Simulation summary

r2SCAN gives Zr3Ti3SiAs2 (P-62m) a unit cell volume (Z = 1) of 158.5 Å³.
PBE predicts that Pt<sub>2</sub>GeSi (P2<sub>1</sub>, monoclinic) has a unit cell volume of 135.2 Å³ and a number of formula units Z of 2.
r2SCAN gives Cu2CoI4 (Fmm2) a unit cell volume (Z = 4) of 863.1 Å³.
r2SCAN gives Co13Rh3 (P-6m2) a unit cell volume (16 atoms) of 183.8 Å³.
r2SCAN predicts that In<sub>3</sub>ZnBa (I4mm, tetragonal) has a unit cell volume of 274.2 Å³, a number of atoms in the cell of 10 and a volume per atom of 27.42 Å³.
BEEF-vdW gives NiAg8 (I4/mmm) a unit cell volume of 318.5 Å³ and a number of formula units Z of 2.
HSE06+D3 gives Cd5Se4S (P3m1) a unit cell volume of 541.4 Å³ and a number of atoms in the cell of 20.
optB88-vdW gives Ti<sub>3</sub>ZrN<sub>2</sub>S<sub>2</sub> (P3m1, trigonal) a unit cell volume (8 atoms) of 103.7 Å³.
HISS gives WNb2 (P-1) a unit cell volume (6 atoms) of 101.9 Å³.
r2SCAN+rVV10 gives Pa<sub>2</sub>Cd<sub>2</sub>O<sub>7</sub> (Fd-3m, cubic) a unit cell volume of 1345 Å³ and a number of formula units Z of 8.
r2SCAN gives Al<sub>4</sub>Ga<sub>4</sub>Fe<sub>17</sub>V<sub>7</sub> (I4mm, tetragonal) a unit cell volume of 782.7 Å³ and a number of atoms in the cell of 64.
PBEsol predicts that CdNiYSi<sub>2</sub> (I-4m2, tetragonal) has a unit cell volume (10 atoms) of 167.9 Å³.
r2SCAN predicts that CrPSe<sub>3</sub> (C2/m, monoclinic) has a unit cell volume of 481.8 Å³, a number of atoms in the cell of 20 and a volume per atom of 24.09 Å³.
r2SCAN gives Al<sub>5</sub>Ir<sub>2</sub>La (Immm, orthorhombic) a unit cell volume (Z = 2) of 296.5 Å³.
r2SCAN+rVV10 predicts that ScErCl<sub>6</sub> (R-3, rhombohedral) has a unit cell volume (hexagonal axes) of 602.4 Å³ and a number of atoms in the cell of 24.
r2SCAN predicts that Pb3Sn2Se4Te (R3m) has a unit cell volume (hexagonal axes, 30 atoms) of 892.3 Å³ and a volume per atom of 29.74 Å³.